Computed values

SrLa4Ag5 intermetallic (P4/mmm)
functional: r²SCAN
interband ε2 (0.5 eV): 60
interband ε2 (0.75 eV): 37
interband ε2 (1 eV): 23
interband ε2 (1.25 eV): 17
interband ε2 (1.5 eV): 13
interband ε2 (2 eV): 11

Ag4Ir6O19 (silver iridium oxide) (Imm2)
functional: r²SCAN
volume: 13.9 Å³/atom

c-diindium trioxide, substitutional nitrogen on the oxygen site next to substitutional gallium on the indium site
functional: r²SCAN
remark: the host may rearrange around Ga_In–N_O(+4)
binding energy (positive if they attract) (Ga_In(0) + N_O(+4) → Ga_In–N_O(+4)): 0.43 eV

Ba2Sr8Ni intermetallic (P-1)
functional: r²SCAN
volume: 53.4 Å³/atom

Ba2PtH6 (barium platinum hydride) (Cmce), electron carriers
functional: HSE06 with spin–orbit coupling
Seebeck coefficient at 900 K (doping 1e+18 per cm³): -699 μV/K
Seebeck coefficient at 900 K (doping 1e+19 per cm³): -501 μV/K
Seebeck coefficient at 900 K (doping 1e+20 per cm³): -307 μV/K
Seebeck coefficient at 900 K (doping 1e+21 per cm³): -136 μV/K

Cd3Se2S (Cc), F on S's site
functional: HSE
transition level above valence band (+1/0): 1.67 eV
transition level below conduction band (+1/0): 0.02 eV

stannite copper cadmium germanium selenide (I-42m), substitutional mercury on the cadmium site, 1 in 5
functional: r2SCAN+D3(BJ)
calculated gap between filled and empty levels: 0.100 eV

Hf6Ti20FeC27 (Fm-3m), double counting: fixed, bands: r2scan, kelvin: 600
functional: r2SCAN+DMFT at 600 K with a fixed double counting, paramagnetic
paramagnet's gap by DMFT: 0.0 eV
paramagnet's largest lasting local moment along one axis by DMFT: 1.08 μB
largest instantaneous local moment along one axis by DMFT: 1.91 μB

Y4GaScN6 (yttrium gallium scandium nitride) (C2/m)
functional: r²SCAN
volume: 13.4 Å³/atom

PdRuO2 (C2/m), no spin
functional: r²SCAN
formation energy: -0.71 eV/atom

Ir2Ge3 (iridium germanide) (P6_3/mmc), (10-10) face
functional: r²SCAN
work function: 4.74 eV

NaSrTmCl6 (sodium strontium thulium chloride) (P-31c)
functional: r2SCAN+rVV10
mean Bader basin volume (Na): 9.8 Å³
mean Bader basin volume (Sr): 18.9 Å³
mean Bader basin volume (Tm): 13.7 Å³
mean Bader basin volume (Cl): 34.5 Å³

Ti2MnS6 (titanium manganese sulfide) (C2/m)
functional: PBEsol+DMFT
largest lasting moment of a d shell in the paramagnet: 2.948 μB
largest instantaneous moment of a d shell: 3.212 μB

LiPuO3 (lithium plutonium oxide) (Pnma)
functional: r2SCAN+U
energy above hull: 107 meV/atom
density: 7.86 g/cm³

amorphous Te0.56Sb0.44
functional: r2SCAN+rVV10
remark: a learned potential made the glass
harmonic heat capacity (100 K): 0.170 J/(g K)
harmonic heat capacity (150 K): 0.185 J/(g K)
harmonic heat capacity (200 K): 0.191 J/(g K)
harmonic heat capacity (250 K): 0.194 J/(g K)
harmonic heat capacity (300 K): 0.196 J/(g K)
harmonic heat capacity (400 K): 0.197 J/(g K)

KC2N2I (C2/m)
functional: r²SCAN
static dielectric constant: 6.3

wurtzite cadmium(II) telluride (P6_3mc)
functional: r2SCAN and r2SCAN+rVV10
highest polar longitudinal frequency: 167 cm-1
measured: CdTe (zincblende, F-43m): zone-centre LO phonon = 170 cm⁻¹ (300 K)

TiTa2C3 (titanium tantalum carbide) (Immm), on the lattice of HfTa2C3
functional: PBEsol+DMFT
largest lasting moment of a d shell in the paramagnet: 0.010 μB
largest instantaneous moment of a d shell: 1.506 μB
mass enhancement of the quasiparticles: 1.040

Ta3B4 (tantalum boride) (Immm)
functional: r²SCAN
lowest optical phonon at the zone centre (negative if imaginary): 142.6 cm⁻¹

MgRuSi4 (I4/mcm)
functional: r²SCAN
colour CIELAB (L*): 77
colour CIELAB (a*): 1
colour CIELAB (b*): 1
colour CIELAB (C*): 1

CoReO4 (cobalt rhenium oxide) (Cmmm)
functional: HSE
sizes of the largest moments within atomic spheres (Co): 2.57 μB
sizes of the largest moments within atomic spheres (Re): 0.47 μB

NbCrGaC (niobium chromium gallium carbide) (P-3m1)
functional: r²SCAN
states at the Fermi level per eV per atom of its element (Nb 4d): 0.75
states at the Fermi level per eV per atom of its element (Cr 3d): 0.43
states at the Fermi level per eV per atom of its element (Ga 4s): 0.022
states at the Fermi level per eV per atom of its element (Ga 4p): 0.18
states at the Fermi level per eV per atom of its element (C 2p): 0.088

PbCd2ZnSe4 (lead cadmium zinc selenide) (Pm), +1.2% biaxial strain in the (001) plane
functional: SevenNet-0 (machine-learned potential)
lowest optical phonon at the zone centre (negative if imaginary): 21.08 cm⁻¹

Co5Ni2 intermetallic (C2/m)
functional: PBEsol+DMFT at 600 K with a fixed double counting
magnetic ions' share of the states at the poorer edge of the gap by DMFT, taken as 0 if there is no gap or a wide band sets it: 0.00 %
mean lasting moment of the Co atoms by DMFT: 0.87 μB